Computed values

According to r²SCAN, Ag1 Pd6 Zr1 in P4/mmm has an imaginary part of the interband dielectric function at 3 eV of 16 and an imaginary part of the interband dielectric function at 5 eV of 6.5.
According to r²SCAN, As2 Ca1 Ir1 Rh1 in I4̄m2 has an imaginary part of the interband dielectric function at 3 eV of 13 and an imaginary part of the interband dielectric function at 5 eV of 7.6.
At the r2SCAN+rVV10 level, As2 Ca2 Te1 in I4/mmm shows an imaginary part of the interband dielectric function at 0.5 eV of 2.0, an imaginary part of the interband dielectric function at 0.75 eV of 12, an imaginary part of the interband dielectric function at 1 eV of 8.4, an imaginary part of the interband dielectric function at 1.25 eV of 4.4, an imaginary part of the interband dielectric function at 1.5 eV of 2.2 and an imaginary part of the interband dielectric function at 2 eV of 0.97.
According to r²SCAN, Ge2 Ir4 La1 in P4₂/mnm has an imaginary part of the interband dielectric function at 0.5 eV of 26, an imaginary part of the interband dielectric function at 0.75 eV of 21, an imaginary part of the interband dielectric function at 1 eV of 22, an imaginary part of the interband dielectric function at 1.25 eV of 28, an imaginary part of the interband dielectric function at 1.5 eV of 26 and an imaginary part of the interband dielectric function at 2 eV of 24.
According to r²SCAN, Ir1 Ta3 in Pm3̄n has an imaginary part of the interband dielectric function at 3 eV of 19 and an imaginary part of the interband dielectric function at 5 eV of 9.2.
According to r²SCAN, In8 Sn3 in C2/m has an imaginary part of the interband dielectric function at 3 eV of 6.3 and an imaginary part of the interband dielectric function at 5 eV of 1.2.
According to r²SCAN, Ca1 Mg1 Y2 in P4/mmm has an imaginary part of the interband dielectric function at 3 eV of 5.4 and an imaginary part of the interband dielectric function at 5 eV of 3.0.
According to r²SCAN, P4 Te1 Y5 in Immm has an imaginary part of the interband dielectric function at 0.5 eV of 16, an imaginary part of the interband dielectric function at 0.75 eV of 3.9, an imaginary part of the interband dielectric function at 1 eV of 1.6, an imaginary part of the interband dielectric function at 1.25 eV of 0.96, an imaginary part of the interband dielectric function at 1.5 eV of 1.1 and an imaginary part of the interband dielectric function at 2 eV of 6.3.
At the r²SCAN level, Ag1 Ba2 Ge1 Pd6 in C2/m shows an imaginary part of the interband dielectric function at 0.5 eV of 26, an imaginary part of the interband dielectric function at 0.75 eV of 22, an imaginary part of the interband dielectric function at 1 eV of 17, an imaginary part of the interband dielectric function at 1.25 eV of 14, an imaginary part of the interband dielectric function at 1.5 eV of 19 and an imaginary part of the interband dielectric function at 2 eV of 19.
According to r²SCAN, Cu1 Ni5 Pt2 in I4/mmm has an imaginary part of the interband dielectric function at 3 eV of 11 and an imaginary part of the interband dielectric function at 5 eV of 5.6.
At the r²SCAN level, Cu1 Mg3 Sr1 in P2₁/m shows an imaginary part of the interband dielectric function at 0.5 eV of 116, an imaginary part of the interband dielectric function at 0.75 eV of 60, an imaginary part of the interband dielectric function at 1 eV of 39, an imaginary part of the interband dielectric function at 1.25 eV of 26, an imaginary part of the interband dielectric function at 1.5 eV of 20 and an imaginary part of the interband dielectric function at 2 eV of 12.
According to r2SCAN+rVV10, Ba8 Bi4 O3 in I4/mmm has an imaginary part of the interband dielectric function at 0.5 eV of 19, an imaginary part of the interband dielectric function at 0.75 eV of 8.4, an imaginary part of the interband dielectric function at 1 eV of 1.0, an imaginary part of the interband dielectric function at 1.25 eV of 0.76, an imaginary part of the interband dielectric function at 1.5 eV of 0.59 and an imaginary part of the interband dielectric function at 2 eV of 1.4.